Computed values

amorphous Ge₁₄As₈Sb₁₄Te₆₄
functional: r2SCAN+rVV10
remark: a learned potential made the glass
specific heat capacity in the harmonic approximation at 500 K: 0.215 J/(g K)
specific heat capacity in the harmonic approximation at 600 K: 0.216 J/(g K)

amorphous (HfO₂)₀.₈₄₆(La₂O₃)₀.₀₉₉(SiO₂)₀.₀₅₅
functional: r2SCAN+rVV10
remark: a learned potential made the glass
specific heat capacity in the harmonic approximation at 100 K: 0.125 J/(g K)
specific heat capacity in the harmonic approximation at 150 K: 0.183 J/(g K)
specific heat capacity in the harmonic approximation at 200 K: 0.228 J/(g K)
specific heat capacity in the harmonic approximation at 250 K: 0.261 J/(g K)
specific heat capacity in the harmonic approximation at 300 K: 0.286 J/(g K)
specific heat capacity in the harmonic approximation at 400 K: 0.317 J/(g K)

amorphous (Ta₂O₅)₀.₄₃₃(GeO₂)₀.₃₇₃(ZnO)₀.₁₃₄(Al₂O₃)₀.₀₆
functional: r2SCAN+rVV10
remark: a learned potential made the glass
specific heat capacity in the harmonic approximation at 500 K: 0.414 J/(g K)
specific heat capacity in the harmonic approximation at 600 K: 0.430 J/(g K)

amorphous Ge₂₁As₉Se₇₀
functional: r2SCAN+rVV10
remark: a learned potential made the glass
specific heat capacity in the harmonic approximation at 100 K: 0.218 J/(g K)
specific heat capacity in the harmonic approximation at 150 K: 0.262 J/(g K)
specific heat capacity in the harmonic approximation at 200 K: 0.285 J/(g K)
specific heat capacity in the harmonic approximation at 250 K: 0.297 J/(g K)
specific heat capacity in the harmonic approximation at 300 K: 0.304 J/(g K)
specific heat capacity in the harmonic approximation at 400 K: 0.312 J/(g K)

amorphous La77Lu23 oxide
functional: r2SCAN+rVV10
remark: a learned potential made the glass
specific heat capacity in the harmonic approximation at 100 K: 0.163 J/(g K)
specific heat capacity in the harmonic approximation at 150 K: 0.226 J/(g K)
specific heat capacity in the harmonic approximation at 200 K: 0.267 J/(g K)
specific heat capacity in the harmonic approximation at 250 K: 0.294 J/(g K)
specific heat capacity in the harmonic approximation at 300 K: 0.311 J/(g K)
specific heat capacity in the harmonic approximation at 400 K: 0.332 J/(g K)

amorphous B₅₇C₂₅N₁₈ (ρ = 1.877 g/cm³)
functional: r2SCAN+rVV10
remark: a learned potential made the glass
specific heat capacity in the harmonic approximation at 100 K: 0.207 J/(g K)
specific heat capacity in the harmonic approximation at 150 K: 0.400 J/(g K)
specific heat capacity in the harmonic approximation at 200 K: 0.604 J/(g K)
specific heat capacity in the harmonic approximation at 250 K: 0.799 J/(g K)
specific heat capacity in the harmonic approximation at 300 K: 0.977 J/(g K)
specific heat capacity in the harmonic approximation at 400 K: 1.27 J/(g K)

amorphous Zr₁₈.₁₈Al₁₈.₁₈O₆₃.₆₄ (at.%)
functional: r2SCAN+rVV10
remark: a learned potential made the glass
specific heat capacity in the harmonic approximation at 100 K: 0.186 J/(g K)
specific heat capacity in the harmonic approximation at 150 K: 0.309 J/(g K)
specific heat capacity in the harmonic approximation at 200 K: 0.412 J/(g K)
specific heat capacity in the harmonic approximation at 250 K: 0.493 J/(g K)
specific heat capacity in the harmonic approximation at 300 K: 0.554 J/(g K)
specific heat capacity in the harmonic approximation at 400 K: 0.634 J/(g K)

amorphous C66H26Si8 at 2.274 g/cm³
functional: r2SCAN+rVV10
remark: a learned potential made the glass
specific heat capacity in the harmonic approximation at 100 K: 0.172 J/(g K)
specific heat capacity in the harmonic approximation at 150 K: 0.336 J/(g K)
specific heat capacity in the harmonic approximation at 200 K: 0.507 J/(g K)
specific heat capacity in the harmonic approximation at 250 K: 0.678 J/(g K)
specific heat capacity in the harmonic approximation at 300 K: 0.841 J/(g K)
specific heat capacity in the harmonic approximation at 400 K: 1.13 J/(g K)